DFT results

Task: estimate the HSE06 hybrid DFT result for the neutral Rb self-interstitial in orthorhombic Rb2CdPb in Cmcm, No. 63 (32-atom host supercell).
Answer: theoretical max. energy gap near EF 0.350 eV and theoretical ε(lowest unoccupied) − ε(highest occupied) 0.000 eV

Task: estimate the PET-MAD-S 1.6 (machine-learned potential) result for trigonal CaMg2AsBi in P3m1, No. 156 (remark: without LO-TO splitting).
Answer: highest optical phonon frequency at Γ 260 1/cm

Q: What does HSE06 hybrid DFT give for orthorhombic LiCrSnS4 in Imma, No. 74?
A: The theoretical lowest direct bandgap is 1.79 eV and the theoretical E_gap with SO coupling is 1.78 eV.

Q: What does HSEsol give for rhombohedral NaGdSe2 in R-3m, No. 166?
A: The net spin moment is 1.8 Bohr magnetons per atom.